We ran r2SCAN on GeLi<sub>2</sub>Te<sub>4</sub>Zn (I-4) and found that its volume of the conventional unit cell (16 atoms) is 479.7 Å³.

We ran SevenNet-0 (machine-learned potential) on ReTa<sub>2</sub> (I4/mmm) and found that its unit cell volume (6 atoms) is 103.2 Å³.

When L12 AuCu<sub>3</sub> is calculated with PBEsol, the unit cell volume (4 atoms) is 51.19 Å³.

When Cd<sub>4</sub>MgTe<sub>5</sub> (I-4m2) is calculated with PET-OMat-S (machine-learned potential), the unit cell volume is 719.6 Å³, the number of formula units Z is 2 and the volume per atom is 35.98 Å³.

We ran r²SCAN+U on BMnO<sub>5</sub>Y (C2/m) and found that its unit cell volume is 346.6 Å³ and its number of atoms in the cell is 32.

We ran PBEsol on AlGeSb (P-3m1) and found that its unit cell volume is 165.0 Å³ and its number of formula units Z is 2.

We ran MACE-MPA-0 (machine-learned potential) on AuI<sub>6</sub>Rb<sub>2</sub>Sb (P4/mmm) and found that its volume of the unit cell (10 atoms) is 446.4 Å³ and its volume per atom is 44.64 Å³.

We ran r2SCAN on Cu2ZnSnSe2S2 (Fmm2) and found that its unit cell volume (32 atoms) is 684.2 Å³.